Computed values

Ga4Se7Sr (space group Pmn21, orthorhombic) | HSE06 hybrid DFT | calculated band gap 2.75 eV
BiCsSr (space group P4/nmm, tetragonal) | HSE06 hybrid DFT | volume 50.7 Å³/atom
Cl6LiPbTl (space group P-31c, trigonal) | r²SCAN+rVV10 | mean Bader charge (Li) 0.91 e | mean Bader charge (Tl) 1.41 e | mean Bader charge (Pb) 1.38 e | mean Bader charge (Cl) -0.62 e
LaMnSiN (space group P4/nmm), -2.4% uniaxial strain along [001] | DFT-LDA | energy relative to the unstrained cell 6.871 meV/atom | uniaxial stress, positive in tension -6.167 GPa
β-Si3N4 (space group P63/m), Mg on Si's site next to Si on N's site | HSE06 hybrid DFT | metastable transition level above valence band (+3/+2) 2.37 eV | metastable transition level below conduction band (+3/+2) 3.40 eV | metastable transition level above valence band (+2/+1) 1.60 eV | metastable transition level below conduction band (+2/+1) 4.18 eV
BaGeS3 (space group P21/c, monoclinic) | HSE06 hybrid DFT | calculated band gap 3.46 eV
Ir2TiY (space group Fm-3m, cubic) | r2SCAN meta-GGA | formation energy -0.68 eV/atom
SrSi2 (space group P63/mmc) | phonons alone in r²SCAN, at 300 K | mean free path of electrons at 300 K in r2SCAN 9.2 nm
Pd2Se3Ta (space group P21/m, monoclinic) | HSE06 hybrid DFT | calculated band gap with spin-orbit coupling 0.00 eV
Ca3Ir4Si4 (space group I-43m) | r2SCAN meta-GGA (remark: without LO-TO splitting) | highest zone-center phonon 466 cm-1
TaNbCo3Cu (space group R3m) | HSE06 hybrid DFT | lowest optical phonon at the zone centre (negative if imaginary) -51.92 cm⁻¹
CoNiPtTa (space group Pmmm, orthorhombic) | r2SCAN meta-GGA (remark: The state that began with all its spins parallel has lost its moments, and lies 11 meV per spin above this order in r2SCAN, which is far less than parallel spins do in the model. So its spins don't follow the model, and none of these values can be relied on) | Curie Weiss temperature -349 K | fastest magnon speed 79 km/s